DFT results

compound; symmetry; case; functional; remark; result
half-Heusler ScAuSn; F-43m; -; r2SCAN+SOC; The undoped crystal's own electrons and holes change the coefficient by 10 μV/K or more up to 10¹⁹ per cm³ at 300 K, up to 10²⁰ at 600 K and up to 10²⁰ at 900 K, and the second set's often at heavier doping and lower temperature too. Those values, of which some even have their sign reversed, hang on the gap, and on giving electrons and holes the same relaxation time. r2SCAN usually makes a gap too narrow. HSE06 gives these bands a gap of 0.17 eV; "undoped carriers of each sign (300 K) 5.6e+18 per cm³; undoped carriers of each sign (600 K) 3.6e+19 per cm³; undoped carriers of each sign (900 K) 8.8e+19 per cm³"
BaSm2PtO5; P4/mbm; Pt on Ba's site; hybrid DFT (HSE06); "further charges may be stable; 4f levels left out"; "transition level above valence band (+1/-1) 0.77 eV; transition level below conduction band (+1/-1) 3.13 eV; transition level above valence band (-1/-2) 2.25 eV; transition level below conduction band (-1/-2) 1.65 eV"
CdAl4As4Se; R3m; O on As's site, site 3a at 0 0 0.05, in the growth that favours it most; r2SCAN with HSE06 band edges; -; "formation energy with Fermi level at valence band top (charge +1) 1.76 eV; formation energy with Fermi level at valence band top (charge 0) 3.14 eV; formation energy with Fermi level at valence band top (charge -1) 4.10 eV"
Ba2InSnO6; Fm-3m, no. 225; -; DFT (r2SCAN); -; "magnetisation 0.079 T; spin polarisation at Fermi level -99 %"
BaZr0.905Ti0.095O3; Pm-3m; random alloy; hybrid DFT (HSE06); -; "computed band gap with spin-orbit coupling 4.36 eV; computed least direct gap 4.64 eV; computed gap bowing 2.03 eV"
Ba2Pt6ZnB; R-3m, no. 166; -; DFT (r2SCAN); -; resistivity times mean free path along worst axis 52.2 ×10⁻¹⁶ Ω m²
Mg6Ag5; Immm; -; DFT (r2SCAN); -; states at the Fermi level per eV per atom of its element (Ag 4d) 0.026
Ta5W2Mo2B2; Cmmm; (131) surface; DFT (r2SCAN); -; surface energy 3.3 J/m²
Sc2HfPt3SnSb2; I-4m2, no. 119; -; an optimally tuned hybrid (PBE-based); -; "tuned share of exact exchange at short range 16.4 %; spread of the Wannier function that it's tuned on 5.35 Å²"
Pd8InSb2; Cm, no. 8; -; DFT (r2SCAN); -; "field gradient Vzz (In) 13.7 ×10²¹ V/m²; field gradient's asymmetry (In) 0.36; quadrupole coupling size (In) 256 MHz; highest NQR line (In) 42.3 MHz; field gradient Vzz (Sb) -6.23 ×10²¹ V/m²; field gradient's asymmetry (Sb) 0.49"
La3Ru4Sn13; Pm-3n; (111) surface, ending in 3 Sn over Sn and 3 Sn; DFT (r2SCAN); -; work function 4.1 eV
Ti4MoBi; C2/m, no. 12; -; DFT (r2SCAN); -; "quadrupole coupling size (Bi) 181 MHz; highest NQR line (Bi) 29.5 MHz"
CrAg5; Cmmm, no. 65; -; DFT (r2SCAN); -; bulk modulus 99 GPa
Mg4HfGeO8; F-43m; -; WC; -; computed band gap 2.9 eV
Mo2Se5; P1, no. 1; -; r2SCAN+rVV10; -; formation energy -0.6 eV per atom
Be2BPN4; I-4, no. 82; -; DFT (r2SCAN); -; bulk modulus 271 GPa
Sr2Pd4AuSn3; P-4m2, no. 115; -; DFT (r2SCAN); -; "Young's modulus 35.9 GPa; Poisson ratio 0.43; density 8.40 g/cm³; hydrostatic bulk modulus 80.8 GPa; universal anisotropy index 1.1"
Ca4N2S; Cmcm, no. 63; -; hybrid DFT (HSE06); -; "electronic permittivity 5.23; refractive index 2.29; birefringence 0.049; reflectance below the gap 0.153; electronic polarisability 18.5 Å³ per formula unit"
MgYCuP2; P3m1; -; DFT (PBEsol); -; volume 18 Å³ per atom
Y2(CN2)3; C2/m; at 300 K; DFT (r2SCAN); -; "median speed (heat carriers along the best direction) 3.4 km/s; median lifetime (heat carriers along the best direction) 8.3 ps"
SrPdAg4; F-43m, no. 216; -; DFT (r2SCAN); -; states at the Fermi level 0.24 per eV per atom
C22H38F6MnN8O4P; P-1, no. 2; -; hybrid DFT (HSE06); -; computed least direct gap 3.13 eV
Ba3Ca2Si2N6; C2/c, no. 15; Al dopant on a Si site, Δμ at the growth limit of lowest defect ΔHf; r2SCAN with HSE06 band edges; -; formation energy with Fermi level in mid gap 0.33 eV
Ca5MgGa6; Immm, no. 71; -; DFT (r2SCAN); -; "width of hyperbolic range 0.00 eV; mean interband ε2 from 800 to 2500 nm 45"
CsInS2; I-4m2; -; DFT (PBEsol); -; "elastic constant C33 55.84 GPa; elastic constant C44 20.59 GPa; Poisson's ratio (Hill average) 0.269; longitudinal speed of sound in a polycrystal 3.626 km/s; transverse speed of sound in a polycrystal 2.038 km/s; elastic Debye temperature 221.0 K"
C13H14BN3O; P1; -; r2SCAN+SOC; -; r2SCAN gap with the coupling 4.87 eV
Mg2FeF6; P42/mnm, no. 136; -; r2SCAN+U; -; "elastic constant (C11) 139 GPa; elastic constant (C12) 98.4 GPa; elastic constant (C13) 75.6 GPa; elastic constant (C33) 190 GPa; elastic constant (C44) 43.7 GPa; elastic constant (C66) 95.5 GPa"
CdMgZnSSe2; Cc; +0.75% uniaxial strain along [010]; DD-r2SCANH; -; computed smallest direct gap 3.270 eV
Sc2PdAg; Fm-3m, no. 225; -; DFT (r2SCAN); -; "nearest neighbours (Sc–Ag) 2.90 Å; nearest neighbours (Sc–Pd) 2.90 Å"
Ti6Mn4FeRu; I4/mmm, no. 139; -; DFT (r2SCAN); doubtful; net magnetic moment 0.3 μB per atom
a-HfSiO4 with a Mn3Ru metal gate; -; -; r2SCAN with HSE06 band edges; "a learned potential made the glass; doubtful"; hole barrier 4.28 eV
La2Ni5Si3; Ibam, no. 72; -; DFT (r2SCAN); -; "mean Bader charge (La) 1.52 e; mean Bader charge (Ni) -0.56 e; mean Bader charge (Si) -0.08 e"